{"formula": "HfNbLiCuSn4", "sg": "Pmm2", "case": "at the lattice parameters of HfZrLiCuSn4", "xc": "AM05", "D(E) averaged from about 0.2 eV below to about 0.2 eV above EF [states/eV per atom]": 0.281}
{"formula": "BeZnGe2Sb3P", "sg": "P1", "case": "at the lattice parameters of BeZnSi2Sb3P", "xc": "evGW0@r2SCAN", "calculated smallest direct gap [eV]": 1.030}
{"formula": "CsTlPaCl6", "sg": "P-31c", "xc": "r2SCAN+rVV10", "average Bader volume per Cs atom [Å^3]": 40.6, "average Bader volume per Tl atom [Å^3]": 33.8, "average Bader volume per Pa atom [Å^3]": 19.6, "average Bader volume per Cl atom [Å^3]": 34.2}
{"formula": "4M-yttrium fluoroselenide", "case": "point defect F_Se, 2e position (0.16, 0.25, 0.99), grown under conditions most conducive to this defect", "xc": "r2SCAN with HSE06 band edges", "remark": "further charges may be stable", "defect formation energy of the +1 charge state for EF at the valence band edge [eV]": -1.04, "defect formation energy of the 0 charge state for EF at the valence band edge [eV]": 1.94}
{"formula": "Rb2GeS3", "sg": "C2/m", "case": "point defect Cl_S, Wyckoff site 4i, x = 0.39, y = 0, z = 0.59", "xc": "r2SCAN+rVV10 with HSE06 band edges", "(0/+) thermodynamic transition level above the valence band edge [eV]": 2.08, "(0/+) thermodynamic transition level below the conduction band edge [eV]": 1.31, "(-/0) thermodynamic transition level above the valence band edge [eV]": 2.18, "(-/0) thermodynamic transition level below the conduction band edge [eV]": 1.21}
{"formula": "BaBi3", "sg": "Cmcm", "xc": "r2SCAN+rVV10", "interband ε2 at 3 eV": 12, "interband ε2 at 5 eV": 5.0}
{"formula": "BaIrPbO6", "sg": "P312", "xc": "r²SCAN", "D(E) averaged from about 0.2 eV below to about 0.2 eV above EF [states/eV per atom]": 0.213, "spin polarization near the Fermi level [%]": 87.34, "largest atomic spin magnetic moment [Bohr magnetons]": 1.497}
{"formula": "PbGaTeO6", "sg": "P-31c", "xc": "r²SCAN", "ρλ product along the least favorable axis [×10⁻¹⁶ Ω m²]": 33.6}
{"formula": "Ta2Ir5Si", "sg": "Cmc21", "case": "no spin", "xc": "r²SCAN", "calculated Eg [eV]": 0.0}
{"formula": "ordered Hf0.5Ti0.5O2", "sg": "P-1", "case": "(010) facet, terminated by O over O and Ti", "xc": "r²SCAN", "perpendicular relaxation of the outermost oxygen atoms away from the slab's central plane [Å]": -0.07}
{"formula": "LaPdSn4", "sg": "Cmcm", "xc": "r²SCAN", "density ρ [g cm⁻³]": 7.723, "average nearest-neighbor distance [Å]": 2.887, "cell parameter a [Å]": 4.424, "lattice parameter b [Å]": 21.32, "lattice parameter c [Å]": 6.568, "average of the 17 shortest interatomic distances from the La site [Å]": 3.753}
{"formula": "BaCaIn2Al2Te8", "sg": "P422", "case": "-3% biaxial strain in the (001) plane", "xc": "r²SCAN", "softest optical mode frequency at q = 0 (negative if unstable) [cm^-1]": 42.39}
{"formula": "La3Sc7Ir4", "sg": "C2/m", "xc": "r²SCAN", "E_form [eV/atom]": -0.6}
{"formula": "Fe5Pd5Pt2", "sg": "C2/m", "xc": "r²SCAN", "magnetisation μ0M [T]": 1.25, "DOS spin polarization at EF [%]": -56}
{"formula": "ordered Mg0.8Cd0.2S", "sg": "I-4m2", "case": "p-type transport", "xc": "HSE06+SOC", "maximum power factor divided by relaxation time at room temperature [×10¹⁰ W/(m K² s)]": 15, "maximum power factor divided by relaxation time at 600 K [×10¹⁰ W/(m K² s)]": 30, "maximum power factor divided by relaxation time at 900 K [×10¹⁰ W/(m K² s)]": 41}
{"formula": "Mg5Pd4Al", "sg": "P4/mmm", "xc": "r²SCAN", "Pd-4d N(EF) per eV per Pd atom": 0.16, "Al-3p N(EF) per eV per Al atom": 0.39}
{"formula": "MnZnSn4", "sg": "I4/mcm", "xc": "r²SCAN", "minimum Mn–Zn interatomic distance [Å]": 2.81, "minimum Mn–Sn interatomic distance [Å]": 2.90}
{"formula": "nitrosonium hexafluorophosphate", "sg": "P-1", "xc": "r2SCAN+rVV10", "cell volume per atom [A^3/atom]": 11}
{"formula": "ZrRhPdCo", "sg": "Pmmm", "xc": "GGA-PBEsol", "net magnetic moment μ [μB per atom]": 0.4}
{"formula": "Yb2CoRhO6", "sg": "C2/m", "xc": "r2SCAN+U", "E(VB) − E(VB−1) in the spin channel of the valence-band maximum [eV]": 0.00}
{"formula": "CaBiVO5", "sg": "Pbca", "xc": "r²SCAN", "average LO phonon energy [meV]": 57}
{"formula": "GeSi2O6", "sg": "Pnma", "xc": "HSE06", "calculated Eg [eV]": 6.0}
{"formula": "C12H5Cl2N5O7", "sg": "P-1", "xc": "r2SCAN+rVV10", "cell volume per atom [A^3/atom]": 11}
{"formula": "V3Ir on Cd2SeTe(110)", "xc": "r²SCAN", "interface energy per unit area [J/m^2]": 1.51}
{"formula": "Sr4YS5", "sg": "I4/m", "xc": "r2SCAN+rVV10", "L* value": 34, "redness (a*)": -4, "colour coordinate b*": -12, "chroma in the CIE L*a*b* colour space": 13}
{"formula": "Sc4SnGe2", "sg": "I-42d", "xc": "r²SCAN", "total DOS at the Fermi energy calculated with SOC [per eV per atom]": 0.16}
{"formula": "magnesium boron nitride", "sg": "P6_3/m", "xc": "LDA", "longitudinal acoustic velocity (polycrystalline average) [km/s]": 9.539, "vt (polycrystal) [km/s]": 5.656, "Debye temperature (elastic) [K]": 872.5}
{"formula": "CdZn2In2O6", "sg": "R3m", "xc": "r²SCAN", "hole effective mass mh* harmonically averaged over directions [mₑ]": 1.366}
{"formula": "Pd2GeO6", "sg": "C2/m", "case": "absolute temperature 300 K", "xc": "r2SCAN+rVV10", "lattice thermal conductivity along the a axis [W/m-K]": 55, "b-axis lattice thermal conductivity [W/m-K]": 100, "κ_lat (c axis) [W/m-K]": 43}
{"formula": "CrTaTe4", "sg": "C2/m", "xc": "r2SCAN+rVV10", "DOS(EF) [per eV per atom]": 0.13}
{"formula": "Zr-ended orthorhombic perovskite-type SrZrO3(101)/Al(111) interface", "xc": "r2SCAN+rVV10", "remark": "this method failed its lab check", "work of separation (WoS) [J/m^2]": 1.21, "adhesion energy Wad (capped at twice the metal's surface energy) [J/m^2]": 1.21, "equilibrium contact angle [degrees]": 80}
{"formula": "CoScTe", "sg": "F-43m", "xc": "r2SCAN+rVV10", "E_form [eV/atom]": -0.8}